First-principles data

europium molybdate in C2/c, No. 15 was studied in r2SCAN, where its total magnetic moment equals 12.00 μB/formula unit.
radium cobalt oxide (Ra4CoO5) in P4/nmm, No. 129 was studied in r2SCAN, where its total magnetic moment equals 0.00 μB/formula unit.